Computed values

triclinic LiCuNi2O4 in No. 2 by r²SCAN => conventional cell volume 71.52 Å³, number of atoms in the cell 8
hexagonal Zr3Al3C5 in No. 194 by r²SCAN => conventional cell volume (Z = 2) 268.4 Å³
orthorhombic Nb2Mo2CN2 in No. 44 by GGA-PBEsol => conventional cell volume (14 atoms) 158.5 Å³, volume per atom 11.32 Å³
orthorhombic Na3BiSe4 in No. 65 by r²SCAN (remark: doubtful: it relaxed to a cell whose proportions differ from the given one's by over 8%) => conventional cell volume (16 atoms) 411.7 Å³, volume per atom 25.73 Å³
tetragonal K2Na2SeTe in No. 99 by MS-PBEl => conventional cell volume 200.4 Å³, number of atoms in the cell 6
hexagonal VSn2 in No. 180 by r²SCAN => conventional cell volume (9 atoms) 186.3 Å³, volume per atom 20.70 Å³
tetragonal Y4ZrAl5 in No. 123 by GGA-PBEsol => conventional cell volume (Z = 1) 218.8 Å³
Mn2Fe2PdPt in P2/m by GGA-PBEsol (remark: not the ground state) => conventional cell volume (6 atoms) 79.80 Å³, volume per atom 13.30 Å³